DFT results

compound & symmetry & case & functional & relative coherence contribution to the lattice thermal conductivity at 600 K (BTE, r2SCAN, one element's mass changed) [%] & four-phonon scattering fraction for heat-carrying modes at 600 K from the Boltzmann transport equation with r2SCAN and an altered atomic mass for one element [%] & mean free path Λ$_{50}$ at which the normalized cumulative κ$_{lat}$ reaches 0.5 (r²SCAN BTE, one element's mass modified, T = 600 K) [nm] & κ$_L$ along a at 600 K (BTE, r2SCAN, one element's mass modified) [W/(m·K)] & κ$_L$ along b at 600 K (r2SCAN, phonon BTE, modified mass for one element) [W/(m·K)] & r²SCAN Boltzmann transport lattice thermal conductivity κ$_{lat}$ along c at 600 K with an artificial mass for one element [W/(m·K)] \\
\hline
cubic Lu$_4$C$_3$ & I-43d & temperature: 600, mass of: C, mass: 56.0 & Boltzmann equation in r2SCAN, with C's mass set to 56 & 32 & 31 & 2.4 & 1.62 & 1.62 & 1.62 \\